First-principles data

r2SCAN run on aluminate sodalite Sr4Al6O12S finished: calculated VBM–CBM gap = 3.79 eV
r2SCAN run on V4Si2N [Pbam] finished: bulk modulus (K) = 208 GPa
r2SCAN run on Mn2FePd5 [I4/mmm] finished: real part of the relative permittivity at 633 nm = -0.80, optical dielectric constant (imaginary part, 633 nm) = 31
r2SCAN run on HfRuGe [P-62m] finished: crystallographic density D_x = 12.04 g/cc, energy above the convex hull of competing phases = 20 meV/atom, atomization energy per atom = 6.31 eV per atom, D(E_F) = 0.36 per eV per atom
r2SCAN run on Fe2Rh4Pt3 [P-1] finished: iron electric field gradient (V_zz) = 1.15 ×10²¹ V/m², Fe quadrupolar asymmetry parameter η_Q = 0.36
r2SCAN run on KBiO2 [C2/c] finished: clamped-ion dielectric permittivity ε(∞) = 3.94, ionic dielectric constant = 8.51, n = 1.99, linear birefringence = 0.311, reflectance R (hν < E_g) = 0.109, clamped-ion polarisability = 9.04 Å³ per formula unit
r2SCAN run on cubic boron nitride, sheared by +1.5% between the [110] and [001] axes finished: lowest zone-center optical phonon frequency (negative if imaginary) = 1019 1/cm, mean κ_lat (T = 300 K) = 807.4 W m-1 K-1, κ_l,avg (300 K, no isotope scattering) = 1805 W m-1 K-1 [experiment: unstrained BN (cubic, F-43m): thermal conductivity 6 W/(cm K) (300 K)]
r2SCAN run on Ag3VO4 (silver orthovanadate) [C2/c], v_Ag^{0}, 4a position, fractional coordinates 0, 0, 0, silver-rich environment finished: ΔE_f = 0.67 eV
HSE06 run on Al2O3 [Pna21], interstitial O (remark: further charges may be stable) finished: (0/2-) defect level above the top of the valence band = 3.45 eV, (0/2-) defect level below the bottom of the conduction band = 3.55 eV
r2SCAN run on Co3GeAl2 [P4/mmm] finished: mean density of states in a window of roughly ±0.2 eV centred on E_F = 0.340 states/eV per atom, DOS spin polarization near E_F = 50.17 %, largest local spin magnetic moment μ_spin = 0.729 μ_B
r²SCAN+rVV10 run on CaAgBi2 [P4/nmm] finished: DOS at E_F with SOC = 0.48 per eV per atom
r2SCAN run on Ba3Pt4Sn4 [Immm] finished: occupation n_5p per Ba atom = 6.0, occupied Ba 5p band center relative to the Fermi level = -13.57 eV, occupation n_5d per Pt atom = 9.2, occupied Pt 5d band center relative to the Fermi level = -3.00 eV, occupation n_5s per Sn atom = 1.6, occupied Sn 5s band center relative to the Fermi level = -7.49 eV
HSE06 run on Ba3SiO5 (tribarium silicate) [I4/mcm] finished: calculated VBM–CBM gap = 5.04 eV
r2SCAN run on palladinite (palladium oxide) finished: oxygen electric field gradient (V_zz) = 2.02 ×10²¹ V/m², O quadrupolar asymmetry parameter η_Q = 0.00, magnitude of C_Q(O) = 1.25 MHz, highest nuclear quadrupole resonance frequency of oxygen = 0.376 MHz
r2SCAN run on Ni3PtZn4 [Pmmm] finished: resistivity × MFP, worst axis = 15.1 ×10⁻¹⁶ Ω m²
r2SCAN run on BaSrRe2O6 [Fm-3m], (211) slab finished: valence band maximum below the vacuum level = 3.40 eV
HSE06+BSE run on YSeI [Pmmn] finished: RI at 589 nm (incl. excitons) = 2.603
HSE06 run on C20H28N8Na2NiO6 [P-1] finished: calculated E_g (1L) = 4.40 eV
PET-OMAD-S (machine-learned potential) run on Au2InBi3 [P4/mmm] finished: heat of formation = 0.04 eV per atom
LDA run on Ba2ScTaO6 [P4/mmm], O_i^{0}, 40-atom host supercell, chemical potentials taken from the elemental phases (remark: doubtful: it includes the strain energy of another functional's geometry) finished: ΔE_f = 0.01 eV
HSE06 run on BaSrSmGaS5 [Ima2] (remark: 4f levels left out) finished: calculated VBM–CBM gap = 2.74 eV
r2SCAN run on CrPt4CoP [P4/mmm] finished: heat of formation = -0.34 eV per atom
r2SCAN run on ScTaPt4 [C2/m] finished: scandium electric field gradient (V_zz) = 4.22 ×10²¹ V/m², Sc quadrupolar asymmetry parameter η_Q = 0.27, magnitude of C_Q(Sc) = 22.5 MHz, highest nuclear quadrupole resonance frequency of scandium = 4.78 MHz
r²SCAN+rVV10 run on Rb2BaSrCl6 [P21/c] finished: electron effective mass = 0.44 m0